Calculated properties

r²SCAN run on ZnIn2S4 [I-4] finished: energy given off on taking up O2 = 3.91 eV per molecule, mass that the first step takes up as O2 = 45.4 %